| crystal | space group | case | theory | remark | result |
|---|---|---|---|---|---|
| tetragonal Na2Ga5Ge3 | P-4m2 | - | Meep, on r2SCAN | - | extinction ratio of the wire-grid polariser at a wavelength of 193 nm 7.0 dB; wire-grid transmittance T at λ = 193 nm 27 % |
| tetragonal GdYO2Te | I4mm | gap: HSE06, wavelength: 193, period: 100, width: 30, height: 150 | an index that was given by hand | with an index that was given by hand | extinction ratio of the wire-grid polariser at a wavelength of 193 nm 46.2 dB; wire-grid transmittance T at λ = 193 nm 28 %; film n at 193 nm 2.19; extinction coefficient k of the film at 193 nm 1.22 |